DFT results

AcCuOS (P4/nmm)
functional: r2SCANh
calculated direct band gap: 2.72 eV
theoretical density: 7.73 g/cc
energy above the lowest-energy combination of other phases: -35 meV/atom